Computed values

When Ta2AsPO10 (P-4m2) is calculated with LDA (remark: doubtful: it includes the strain energy of another functional's geometry), the alloy formation enthalpy from the P4/nmm parent compounds TaPO5 and TaAsO5 is 11.47 meV/atom.